Simulation summary

| crystal | space group | method | remark | result |
|---|---|---|---|---|
| monoclinic MgSnI4 | C2/m | r2SCAN+rVV10 | - | calculated monolayer bandgap E_g 2.53 eV; calculated smallest direct gap of the isolated layer 2.80 eV; calculated single-layer band gap including spin-orbit interaction 2.40 eV |
| monoclinic erbium(III) chloride (ErCl3) | C2/m | HSE06 | 4f levels left out | calculated monolayer bandgap E_g 6.60 eV |